amorphous C56B44 at 2.501 g/cm³ was studied in r2SCAN+rVV10 (remark: a learned potential made the glass), where its isotropic pressure equals 1.6 GPa.